LaCu2InSn (No. 129) by r²SCAN => ε_2^inter(3 eV) 11, ε_2^inter(5 eV) 8.3
CoNi6Pd (No. 123) by r²SCAN => ε_2^inter(0.5 eV) 80, ε_2^inter(0.75 eV) 41, ε_2^inter(1 eV) 37, ε_2^inter(1.25 eV) 35, ε_2^inter(1.5 eV) 29, ε_2^inter(2 eV) 21
Y4NiAg (No. 216) by r²SCAN => ε_2^inter(0.5 eV) 72, ε_2^inter(0.75 eV) 42, ε_2^inter(1 eV) 35, ε_2^inter(1.25 eV) 32, ε_2^inter(1.5 eV) 23, ε_2^inter(2 eV) 22
Y4PtAuSe2 (No. 10) by r2SCAN+rVV10 => ε_2^inter(3 eV) 4.7, ε_2^inter(5 eV) 9.9